Simulation summary

r2SCAN predicts that ZnAgSc₂ [Fm3̄m] has a D(EF) of 0.71 per eV per atom.
r2SCAN gives Mn2CoGa [Imm2] (at 300 K) a median heat-carrier MFP of 16 nm, a median heat-carrier speed of 2.7 km/s and a median heat-carrier lifetime of 6.0 ps.
r²SCAN+rVV10 with HSE06 band edges gives Im-3m Fe(100) on I-42d CaGeN2(001) (remark: this method failed a lab check: a barrier's change between two metals on one substrate) a φBn of 1.81 eV and a φBp of 2.20 eV.
r2SCAN predicts that MoTiP [P6̄2m] has a bulk modulus B0 of 219 GPa.
r²SCAN+rVV10 shifted to the HSE06 gap predicts that C₁₈H₁₄BrN₃O₂ [P1̄] has a long-wavelength index of refraction of 1.95, a clamped-ion dielectric permittivity ε(∞) of 3.82, a real refractive index (589 nm) of 2.24, a long-wavelength birefringence of 0.579, a birefringence Δn at 589 nm of 1.132 and a direct absorption onset at α = 1 μm⁻¹ of 2.36 eV.
r²SCAN+U shifted to the HSE06 gap predicts that MnLuF₆ [I4/mmm] has a direct absorption onset at α = 1 μm⁻¹ of 3.44 eV, a computed onset–gap separation (E_onset − E_gap) of 0.22 eV, a direct absorption onset at α = 10 μm⁻¹ of 5.17 eV, an α at 589 nm (direct transitions only) of 0.00 per μm and a η_max of an ideal 0.5 μm thick solar cell (direct transitions only) of 1.4 %.
r²SCAN with spin–orbit coupling predicts that CsAlCr2O8 [C2/m] has a band gap Eg including spin-orbit coupling (r2SCAN) of 2.65 eV.
r2SCAN gives Ni₁₄GeAs [P4/mmm] a 3d-projected electron count per Ni site in the occupied bands of 8.8, an EF-referenced center of mass of the occupied Ni 3d partial DOS of -2.26 eV, a 4s-projected electron count per Ge site in the occupied bands of 1.5, an EF-referenced center of mass of the occupied Ge 4s partial DOS of -10.08 eV, a 4p-projected electron count per Ge site in the occupied bands of 3.2 and an EF-referenced center of mass of the occupied Ge 4p partial DOS of -5.01 eV.
r²SCAN with HSE06 band edges predicts that Sr on Ba's site in BaSrO2 [R-3m] (in the growth that favours it most) (remark: Its formation energy is below zero at every Fermi level, so either the crystal takes up this defect in bulk, or a competing phase that would limit it isn't listed) has a defect formation energy with EF halfway between the VBM and CBM of -0.17 eV.
Measurements on unstrained Fe3O4 (inverse spinel, Fd-3m) find a saturation moment per atom of 0.586 μB (low temperature). PBEsol gives magnetite (Fe₃O₄) ([110], [001] shear strain component = +3%) a net magnetic moment μ of 0.57 μB per atom.
r²SCAN+U predicts that NaCo₃H₂As₃O₁₂ [C2/c] has a net magnetic moment μ of 0.00 μB per atom.
HSE06 predicts that ordered Cd₀.₅Zn₀.₅As₂ [F222] has a computed smallest valence-to-conduction band separation at the same k-point of 1.63 eV.
r²SCAN+rVV10 gives Au₂BaGeSe₂S₂ [C2] (for T = 300 K) a phonon frequency below which 50% of the heat is carried for a grain size of 100 nm of 30 cm^-1 and a phonon frequency below which 90% of the heat is carried for a grain size of 100 nm of 69 cm^-1.
HSE06 gives InAuCo(112̄0) [P3m1] (4.4 Å slab) a density of states within about 0.2 eV of the Fermi energy of 0.388 states/eV per atom, a spin polarization near the Fermi level of 0.87 % and a highest spin moment of any atom of 2.047 μ_B.
r²SCAN+U+rVV10 gives VFrI₃ [P6₃/mmc] a max. atomic-sphere spin moment ms of 2.67 μ_B and a min E(other magnetic orders) − min E(altermagnetic orders) of -0.9 meV per magnetic atom.
LDA gives ordered GeAs₀.₅P₀.₅ [I4₁md] a formation energy of 0.02 eV/atom.
HSE06 predicts that SnRb₂Cl₂F₂ [I4/mmm] has a computed smallest valence-to-conduction band separation at the same k-point of 3.16 eV, a bandgap calculated with spin–orbit coupling (SOC) of 3.01 eV and a computed lowest direct bandgap including spin-orbit interaction of 3.01 eV.
r²SCAN+rVV10 predicts that MoPb₁₄KS₁₆(211) [I4/mmm] has a surface energy γ of 0.48 J/m^2.
HSE06 with spin–orbit coupling gives Al0.3125Ga0.6875As0.75Sb0.25/In0.625Ga0.375As on InP(001) a conduction band offset (In₀.₆₂₅Ga₀.₃₇₅As relative to Al₀.₃₁₂₅Ga₀.₆₈₇₅As₀.₇₅Sb₀.₂₅) of -0.642 eV, a valence band offset (Al₀.₃₁₂₅Ga₀.₆₈₇₅As₀.₇₅Sb₀.₂₅ relative to In₀.₆₂₅Ga₀.₃₇₅As) of 0.128 eV, a computed band gap of Al₀.₃₁₂₅Ga₀.₆₈₇₅As₀.₇₅Sb₀.₂₅ of 1.049 eV and a computed band gap of In₀.₆₂₅Ga₀.₃₇₅As of 0.536 eV.
r2SCAN predicts that PdHf₂Sb [P2₁/m] has a magnitude of the Sb quadrupole coupling constant of 54.1 MHz and a highest NQR transition frequency for Sb of 14.5 MHz.
r²SCAN+rVV10 predicts that Y6PTe3Se2 [C2/m] has an intraband plasma frequency of 2.85 eV, an RMS Fermi velocity of 4.58 ×10⁵ m/s, an electrical resistivity times electron MFP of 29.1 ×10⁻¹⁶ Ω m², a minimum plasma frequency of 1.86 eV, a highest plasma frequency ωp in any direction of 3.25 eV and a best-axis ρλ of 22.7 ×10⁻¹⁶ Ω m².
r2SCAN predicts that SnPd₂U [Pnma] has a net magnetic moment μ of 0.00 μB per atom.
r²SCAN+rVV10 predicts that a-Al₂O₃-SiO₂-HfO₂-Ta₂O₅ (molar ratio 30.9:30.2:25.9:12.9) (remark: a learned potential made the glass; this method failed its lab check; its conductivities tend to be low) has a harmonic Allen-Feldman heat conductivity at 300 K of 0.805 W/m-K and a coefficient of thermal diffusivity at 300 K of 0.360 mm²/s.
r²SCAN shifted to the HSE06 gap gives Na5Li3Br8 [R-3m] a long-wavelength index of refraction of 1.73, a clamped-ion dielectric permittivity ε(∞) of 2.98, a real refractive index (589 nm) of 1.75, a long-wavelength birefringence of 0.001, a birefringence Δn at 589 nm of 0.001 and a V-number of 36.